r²SCAN+U gives MgNp₃O₁₂Tl₂ (space group P-1) an absolute difference between majority- and minority-spin VBM energies of 0.11 eV and an opposite-spin CBM relative to the overall CBM of 0.01 eV. r²SCAN predicts that CuLa₂Zn₃ (space group Pmm2) has a reflectance (λ = 450 nm) of 54 %, a reflectance (λ = 550 nm) of 64 %, a reflectance (λ = 633 nm) of 65 % and a reflectance (λ = 650 nm) of 66 %. r²SCAN gives Fe₂Pd₆Pt (space group P2₁/c) a ρλ along the worst axis of 24.3 ×10⁻¹⁶ Ω m² and a spin polarisation of the current of 60 %. r²SCAN predicts that Cl₃O₁₀Se₂Tb₅ (space group C2/m) (remark: without LO-TO splitting) has a highest Γ-point phonon frequency of 908 cm⁻¹.